Compound & Space group & System & Theory & Result \\
\hline
hexagonal SrNiO3 & P63/mmc & Ni 2p3/2 core level & HSE & binding energy from the valence band top 852.98 eV \\
ordered ZnTe$_{0.25}$Se$_{0.75}$ & P$\bar{4}$3m, #215 & inner-shell 3d electrons of Te atoms, reference: NiTe2, in space group 164 & r²SCAN & binding energy from the valence band top 572.00 eV; binding energy shift -0.62 eV; initial state part of the shift -1.77 eV; screening part of the shift 1.15 eV \\
Sr$_3$ScRhO$_6$ & R$\bar{3}$c, #167 & inner-shell 3d5/2 electrons of Sr atoms & HSE & binding energy from the valence band top 130.37 eV \\
BeGeAs$_2$ & I$\bar{4}$2d, #122 & inner-shell 3d5/2 electrons of As atoms & HSE & binding energy from the valence band top 40.33 eV \\
cubic BaTiO3 & Pm-3m & Ti 2p core level, reference: titanium, in space group 194 & r²SCAN & binding energy from the valence band top 455.47 eV; binding energy shift 1.67 eV; initial state part of the shift 0.12 eV; screening part of the shift 1.55 eV \\
CaMnSi & P4/nmm, #129 & inner-shell 2p electrons of Ca atoms, reference: calcium, in space group 225 & r²SCAN & binding energy from the valence band top 345.67 eV; binding energy shift -0.53 eV; initial state part of the shift -1.03 eV; screening part of the shift 0.50 eV \\
IGZO & R3m, #160 & inner-shell 3d5/2 electrons of In atoms & HSE & binding energy from the valence band top 439.42 eV \\
ordered Sc$_{0.125}$Al$_{0.875}$N & Cm, #8 & inner-shell 2p electrons of Al atoms, reference: aluminium, in space group 225 & r²SCAN & binding energy from the valence band top 71.31 eV; binding energy shift -1.39 eV; initial state part of the shift -3.17 eV; screening part of the shift 1.78 eV \\